At the revM11 level, a Te_Se center (4-fold site) in monoclinic Sn2HgSe3 (C2/c, monoclinic) (1 in every 12 substituted) (remark: doubtful) shows a calculated maximum gap around the Fermi energy of 4.934 eV and a calculated occupied-unoccupied gap of 4.934 eV.

At the HSE06 hybrid DFT level, orthorhombic In3GaP2As2 (Fmm2, orthorhombic) shows a calculated maximum gap around the Fermi energy of 1.008 eV and a calculated occupied-unoccupied gap of 1.008 eV.

According to r2SCAN meta-GGA, a Hf_Ti center (site 1 of 4) in rhombohedral Ti2Pt2GeSi (R3m, rhombohedral) (Hf doping level: 25%) has a calculated maximum gap around the Fermi energy of 1.181 eV and a calculated occupied-unoccupied gap of 1.181 eV.

According to HSE06 hybrid DFT, orthorhombic CsNa2P (Pmmn, orthorhombic) has a calculated maximum gap around the Fermi energy of 0.927 eV and a calculated occupied-unoccupied gap of 0.927 eV.